{"compound": "monoclinic ordered Mg0.2Cd0.6Hg0.2O", "space_group": "Cm", "method": "vdW-DF-C09", "remark": "doubtful: it includes the strain energy of another functional's geometry", "energy of mixing from MgCd4O5 and MgHg4O5 in the I4/m structure [meV/atom]": -2.758}